Calculated properties

We ran r²SCAN+SOC on the (10-10) surface of Y3PtAu2In3 (P-62m) (19.9 Å film) (remark: doubtful: it includes the strain energy of another functional's geometry) and found that its γ_surf is 1.44 J m⁻².

We ran r²SCAN on the (001) surface of Pd9Zn10 (Immm) and found that its γ_surf is 1.09 J m⁻².

We ran r²SCAN+rVV10 on the (211) surface of CdPo (F-43m) and found that its γ_surf is 0.41 J m⁻².

When the (021) surface of Pb7Sn8MoTe16 (Fmm2) is calculated with r²SCAN+rVV10, the γ_surf is 0.35 J m⁻².

We ran r²SCAN on the (130) surface of BaAgScSe2S (Cmcm) (Ag-terminated, with BaS beneath) and found that its γ_surf is 0.42 J m⁻².

We ran r²SCAN+rVV10 on the (001) surface of Cu2CdGeTe3S (Cm) and found that its γ_surf is 0.46 J m⁻².

We ran r²SCAN+SOC on the (100) surface of Si2CSn (Fmm2) (12.8 Å film) (remark: doubtful: it includes the strain energy of another functional's geometry) and found that its γ_surf is 1.03 J m⁻².

We ran r²SCAN+rVV10 on the (10-10) surface of Sn4Te5 (P-3m1) (ending in Te (out of SnTe2) over SnTe (out of SnTe2) and Sn2Te) and found that its γ_surf is 0.48 J m⁻².

When the (314) surface of Li4Sc3Zr7Ir8Cu3Sn6Sb4 (Cm) is calculated with r²SCAN (remark: may be polar), the γ_surf is 1.57 J m⁻².

We ran r²SCAN on the (100) surface of BaMgH4 (Cmcm) (BaMgH4-terminated, with BaMgH4 beneath) and found that its γ_surf is 0.49 J m⁻².

We ran GGA-PBEsol on the (100) surface of Sr2CdAs2 (Cmc21) (4.4 Å film) and found that its γ_surf is 0.82 J m⁻².

When the (010) surface of Cu7Ag (Cmmm) (terminated by a half layer of CuAg, with 2 Cu beneath) is calculated with r²SCAN, the γ_surf is 1.59 J m⁻².

When the (12-1) surface of MgZr6N (P-1) (Zr-terminated, with MgZr4N beneath) is calculated with r²SCAN, the γ_surf is 1.54 J m⁻².

When the (20-3) surface of Bi4MgS7 (Cm) is calculated with r²SCAN+rVV10, the γ_surf is 0.51 J m⁻².

We ran r²SCAN on the (001) surface of ScTe5 (P-1) and found that its γ_surf is 0.16 J m⁻².

We ran r²SCAN+rVV10 on the (102) surface of LiMgZnGaTe4 (I-4) and found that its γ_surf is 0.44 J m⁻².

When the (10-10) surface of Zn3In2Se6 (R3) is calculated with r²SCAN, the γ_surf is 0.46 J m⁻².

We ran r²SCAN+rVV10 on the (10-11) surface of Pb2Sb2Te3 (R-3m) and found that its γ_surf is 0.37 J m⁻².

We ran r²SCAN on the (312) surface of Ni2B (I4/mcm) (NM calculation) and found that its γ_surf is 2.53 J m⁻².

We ran r²SCAN+rVV10 on the (100) surface of ordered BeGe0.5Si0.5P2 (I-4) and found that its γ_surf is 1.39 J m⁻².

We ran r²SCAN on the (0001) surface of K2Zr6O6N3 (P-31m) and found that its γ_surf is 0.37 J m⁻².

We ran r²SCAN on the (01-18) surface of SrPb2V2O8 (R-3m) (remark: perhaps lowered by a distortion) and found that its γ_surf is 0.39 J m⁻².

We ran r²SCAN on the (100) surface of Al6TeO12 (C2/m) (remark: may be polar) and found that its γ_surf is 1.52 J m⁻².

When the (0001) surface of hexagonal Y2O2S (P-3m1) (ending in O over Y) is calculated with r²SCAN, the γ_surf is 1.07 J m⁻².

When the (11-20) surface of Fe3Co2Ni (P3m1) (4.9 Å slab) is calculated with GGA-PBEsol (remark: not the ground state), the γ_surf is 2.76 J m⁻².

When the (11-20) surface of PtCu4Ga (P-3m1) (6.2 Å slab) is calculated with GGA-PBEsol, the γ_surf is 1.49 J m⁻².

We ran r²SCAN+rVV10 on the (112) surface of NaNd(CO3)2 (Pmc21) and found that its γ_surf is 0.86 J m⁻².

We ran r²SCAN on the (011) surface of Sr2Cu5Al5 (Amm2) and found that its γ_surf is 1.05 J m⁻².

When the (112) surface of Sc2NiGe6 (Cmce) (no spin) is calculated with r²SCAN+rVV10, the γ_surf is 1.37 J m⁻².

When the (10-10) surface of V2W (P63/mmc) (12.7 Å slab) is calculated with r²SCAN, the γ_surf is 3.16 J m⁻².

We ran HSE06 on the (10-11) surface of Au6CuSn12 (R-3) (7.7 Å slab) (remark: doubtful: it includes the strain energy of another functional's geometry) and found that its γ_surf is 0.56 J m⁻².

When the (131) surface of TiV2C3 (C2/m) is calculated with r²SCAN, the γ_surf is 1.47 J m⁻².